Calculated properties

La2Ti2O5S2 (space group I4/mmm) by r2SCAN+SOC (remark: The undoped crystal's own electrons and holes change the coefficient by 10 μV/K or more up to 10¹⁸ per cm³ at 900 K, and the second set's often at heavier doping and lower temperature too. Those values hang on the gap, and on giving electrons and holes the same relaxation time. r2SCAN usually makes a gap too narrow. HSE06 gives these bands a gap of 1.98 eV) → intrinsic thermopower at 600 K -68 uV/K, intrinsic thermopower at 900 K -98 uV/K